Simulation summary

a Zn<sub>2</sub>SiO<sub>4</sub>(1 0 1) slab [I-42m] (thickness t = 8.1 Å) was studied in HSE12, where its theoretical smallest valence-to-conduction band gap at the same k-point equals 5.317 eV. Experimentally, bulk Zn2SiO4 (willemite, R-3) has a band gap of 5.4 eV.
L12 AuNi<sub>3</sub> was studied in r2SCAN+SOC, where its density of states within about 0.2 eV of the Fermi energy equals 1.383 states/eV per atom, its largest atomic spin magnetic moment equals 0.667 Bohr magnetons and its largest single-atom μ<sub>orb</sub> (magnitude) equals 0.039 Bohr magnetons.
Within r2SCAN, Na<sub>2</sub>YIO<sub>6</sub> [P2<sub>1</sub>/c] is found to have a formation energy of -1.8 eV per atom.
Within r2SCAN, LiAgPd2F6 [R3] is found to have a net spin moment of 0.0 Bohr magnetons per atom.
Within PBEsol, Sc<sub>2</sub>TaAsO<sub>8</sub> [Cmmm] (remark: doubtful) is found to have a ⟨ε<sub>∞</sub>⟩ of 5.247 and a direction-averaged n(0) of 2.291.
Electrons in Ge2O3 [R-3] was studied in HSE06 + SOC, where its Seebeck coefficient at 900 K and a carrier concentration of 1e+18 cm⁻³ equals -771 μV/K, its Seebeck coefficient at 900 K and a carrier concentration of 1e+19 cm⁻³ equals -573 μV/K, its Seebeck coefficient at 900 K and a carrier concentration of 1e+20 cm⁻³ equals -374 μV/K and its Seebeck coefficient at 900 K and a carrier concentration of 1e+21 cm⁻³ equals -176 μV/K.
Pb<sub>3</sub>Zn<sub>3</sub>Se<sub>4</sub>Te<sub>2</sub> [P3m1] was studied in r2SCAN, where its CBM effective mass equals 0.69 m_0.
LTO Nd<sub>2</sub>NiO<sub>4</sub> was studied in r2SCAN+U, where its energy offset ΔE to the next same-spin valence band equals 0.83 eV.